{"compound": "cubic Lu2RuRh", "space_group": "Fm-3m", "method": "DFT-r2SCAN", "L* value": 71, "a*": 9, "yellowness (b*)": 9, "CIELAB chroma C*": 13}
{"compound": "tetragonal Fe2IrPd", "space_group": "P4/mmm", "method": "DFT-r2SCAN", "L* value": 85, "a*": -3, "yellowness (b*)": -1, "CIELAB chroma C*": 3}
{"compound": "orthorhombic CaAuZn3", "space_group": "Cmcm", "method": "DFT-r2SCAN", "L* value": 91, "a*": -1, "yellowness (b*)": 4, "CIELAB chroma C*": 4}
{"compound": "tetragonal MoRu4Al3", "space_group": "P4/mmm", "method": "DFT-r2SCAN", "L* value": 78, "a*": -2, "yellowness (b*)": 0.00, "CIELAB chroma C*": 2}
{"compound": "tetragonal TaRuPt2", "space_group": "I4/mmm", "method": "DFT-r2SCAN", "L* value": 80, "a*": 1, "yellowness (b*)": 0.00, "CIELAB chroma C*": 1}
{"compound": "tetragonal ordered CaPd2Sb1.5As0.5", "space_group": "P-4m2", "method": "DFT-r2SCAN", "L* value": 78, "a*": 3, "yellowness (b*)": 31, "CIELAB chroma C*": 32}
{"compound": "orthorhombic La5Al2Ge2", "space_group": "Cmce", "method": "DFT-r2SCAN", "L* value": 76, "a*": -1, "yellowness (b*)": 1, "CIELAB chroma C*": 2}
{"compound": "tetragonal La5Cu4AuAl15", "space_group": "I4mm", "method": "DFT-r2SCAN", "L* value": 81, "a*": 0.00, "yellowness (b*)": 2, "CIELAB chroma C*": 2}
{"compound": "monoclinic La3Ge4Si2", "space_group": "C2/m", "method": "DFT-r2SCAN", "L* value": 83, "a*": -2, "yellowness (b*)": 10, "CIELAB chroma C*": 10}
{"compound": "Ni5SnS2", "space_group": "I4/mmm", "method": "r2SCAN+rVV10", "L* value": 80, "a*": 2, "yellowness (b*)": 0.00, "CIELAB chroma C*": 2}
{"compound": "tetragonal Mo2CuAl5", "space_group": "P4/mmm", "method": "DFT-r2SCAN", "L* value": 76, "a*": 0.00, "yellowness (b*)": -2, "CIELAB chroma C*": 2}
{"compound": "Ca2RhSi2", "space_group": "C2/m", "method": "DFT-r2SCAN", "L* value": 73, "a*": 0.00, "yellowness (b*)": 1, "CIELAB chroma C*": 1}
{"compound": "ScPd6Pb", "space_group": "P4/mmm", "method": "DFT-r2SCAN", "L* value": 82, "a*": -1, "yellowness (b*)": -2, "CIELAB chroma C*": 2}
{"compound": "HfZrRhIr", "space_group": "F-43m", "method": "DFT-r2SCAN", "L* value": 66, "a*": 15, "yellowness (b*)": 2, "CIELAB chroma C*": 15}
{"compound": "NbCo2B2", "space_group": "I4/mmm", "method": "DFT-r2SCAN", "L* value": 79, "a*": 0.00, "yellowness (b*)": 7, "CIELAB chroma C*": 7}
{"compound": "rhombohedral HfZrInC", "space_group": "R3m", "method": "DFT-r2SCAN", "L* value": 73, "a*": 1, "yellowness (b*)": 1, "CIELAB chroma C*": 2}